Si0.64Mg0.26Sc0.1O1.36N0.22 glass was studied in a learned potential, where its mass density (ρ) equals 2.679 g/cc, its atom density equals 77.613 atoms/nm³ and its mean coordination of the cations equals 4.345.
N2 Sr1 Zr1 in R-3m was studied in DFT-r2SCAN, where its calculated density equals 5.89 g/cc, its E_compound − E_competing phases equals -85 meV/atom and its cohesive energy (E_coh) equals 5.82 eV/atom.